Calculated properties

crystal & symmetry & case & functional & remark & result \\
\hline
Nb$_2$SrAs$_2$ & I4/mmm, #139 & - & DFT-r2SCAN & - & nearest-neighbour Nb–As distance 2.66 angstrom; nearest-neighbour Sr–As distance 3.31 angstrom \\
SrBaO$_2$ & R$\bar{3}$m, #166 & - & DFT-r2SCAN & - & energy separation ΔE to the next valence band 0.00 eV \\
ZnHg$_4$Te$_5$ & R3m, #160 & electron carriers & r2SCAN with spin–orbit coupling & The undoped crystal's own electrons and holes change the coefficient by 10 μV/K or more up to 10¹⁸ per cm³ at 300 K, up to 10¹⁹ at 600 K and up to 10¹⁹ at 900 K, and the second set's often at heavier doping and lower temperature too. Those values hang on the overlap, and on giving electrons and holes the same relaxation time. r2SCAN can close a real gap & thermopower at 300 K for a doping level of 1e+18 cm⁻³ -79 μV/K; thermopower at 300 K for a doping level of 1e+19 cm⁻³ -55 μV/K \\
Au2IrWSe6 & P21/m & no spin & r2SCAN+rVV10 & - & average volume per atom 22.5 Å3/atom \\
Ga$_9$Pt$_2$Ba$_3$ & Immm, #71 & - & DFT-r2SCAN & - & average volume per atom 22.8 Å3/atom \\
Al$_2$PtIrSr & P4/nmm, #129 & - & DFT-r2SCAN & - & EFG tensor eigenvalue V$_{zz}$ for Sr -0.32 ×10²¹ V/m²; asymmetry parameter of the electric field gradient at Sr 0.00; size of the Sr NMR quadrupolar coupling C$_Q$ 2.38 MHz; highest ν$_{NQR}$(Sr) 0.396 MHz \\
Zn3Fe9(PO4)8 & P-1 & - & DFT-HSE06 & - & largest absolute integrated magnetization in any Fe atomic sphere 3.49 Bohr magnetons \\
YFePdGe2 & I-4m2 & - & DFT-r2SCAN & - & avg. spin mag. moment per Fe (own + induced) 2.96 Bohr magnetons \\